Calculated properties

When Rb2Sb2Te3S (P1) is calculated with r²SCAN+rVV10, the unit cell volume is 313.0 Å³, the number of atoms in the cell is 8 and the volume per atom is 39.13 Å³.